DFT results

| formula | space group | method | result |
|---|---|---|---|
| MnSe | P4/nmm, No. 129 | r2SCAN | volume of the conventional unit cell (Z = 2) 99.00 Å³ |
| Cu3In | I4/mmm | optB88-vdW | volume of the conventional unit cell 115.0 Å³; number of formula units Z 2 |